compound; symmetry; method; result
Hg₂Cd₂BeS₅; P1; DFT (PBEsol); volume of the unit cell (10 atoms) 223.4 Å³
face-centered cubic elemental lead; -; HSEsol; unit cell volume (4 atoms) 118.7 Å³
CsSn₂As₃O₁₂; R3̄c; r2SCAN meta-GGA; volume of the unit cell (hexagonal axes, 108 atoms) 1671 Å³
TlGaTe₂ (thallium gallium ditelluride); I4/mcm; DFT-LDA; "volume of the conventional unit cell (16 atoms) 453.6 Å³; volume per atom 28.35 Å³"
CsTlB2Cl8; R-3; r²SCAN+rVV10; unit cell volume (hexagonal axes, Z = 3) 981.4 Å³
InLuB₂O₆; R3̄; TM; "unit cell volume (hexagonal axes) 329.7 Å³; number of formula units Z 3; volume per atom 10.99 Å³"
RuCaSb₂Te₆; Pmn2₁; r2SCAN meta-GGA; "cell volume V 2507 Å³; number of formula units Z 8; volume per atom 31.34 Å³"
Zr₂HfS₆; C2/m; SCAN+rVV10; unit cell volume (Z = 2) 401.5 Å³
Na2MnSnI6; R3; DFT (PBEsol); "conventional cell volume (hexagonal axes) 1076 Å³; number of atoms in the cell 30; volume per atom 35.88 Å³"
WPbS₂Te₂; P3m1; rev-vdW-DF2; "cell volume V 144.6 Å³; number of formula units Z 1; volume per atom 24.10 Å³"
Bi₃LaS₆; Pmc2₁; r²SCAN+rVV10; "volume of the unit cell (20 atoms) 502.4 Å³; volume per atom 25.12 Å³"
PtSi₂; Cmce; PET-OMat-S (machine-learned potential); "unit-cell volume (24 atoms) 379.1 Å³; volume per atom 15.79 Å³"
Li₃PTe₄; Pmn2₁; BLYP; conventional cell volume (16 atoms) 524.2 Å³
Bi₃Ag₄Ca₄Sb; I4mm; DFT-LDA; unit cell volume (24 atoms) 587.7 Å³
CuCs₃F₅; P4/mbm; DFT (PBE); "unit cell volume 430.1 Å³; number of formula units Z 2"
FeNa₄O₂Cl₃; P2/m; r²SCAN+U; "unit cell volume (20 atoms) 427.4 Å³; volume per atom 21.37 Å³"